Simulation summary

| Compound | Symmetry | Method | Result |
|---|---|---|---|
| Na2AgPtO4 | P2/m | r2SCAN meta-GGA | minimum Pt–O interatomic distance 2.02 Å; minimum Ag–O interatomic distance 2.17 Å; minimum Na–O interatomic distance 2.33 Å |
| lead magnesium plutonium oxide Pb2MgPuO6 | P21/c | r²SCAN+U | minimum Pu–O interatomic distance 1.97 Å; minimum Mg–O interatomic distance 2.10 Å; minimum Pb–O interatomic distance 2.41 Å |
| nickel iridium silicide Ni5Ir4Si4 | I4/m | r2SCAN meta-GGA | minimum Ni–Si interatomic distance 2.33 Å; minimum Ir–Si interatomic distance 2.39 Å |
| Sc2PtSi2 | C2/m | r2SCAN meta-GGA | shortest Si–Si bond length 2.40 Å; minimum Pt–Si interatomic distance 2.41 Å; minimum Sc–Si interatomic distance 2.80 Å |
| Fe-Co-Rh-Ir compound FeCoRhIr | Pmmm | r2SCAN meta-GGA | minimum Co–Rh interatomic distance 2.59 Å; minimum Fe–Ir interatomic distance 2.59 Å |
| PdAs2O6 | Pmna | r2SCAN meta-GGA | minimum As–O interatomic distance 1.66 Å; minimum Pd–O interatomic distance 2.01 Å |
| Sr3PtO6 | R-3 | r2SCAN meta-GGA | minimum Pt–O interatomic distance 1.96 Å; minimum Sr–O interatomic distance 2.46 Å |
| cesium manganese nitride CsMnN2 | Cmce | r2SCAN meta-GGA | minimum Mn–N interatomic distance 1.74 Å; minimum Cs–N interatomic distance 3.04 Å |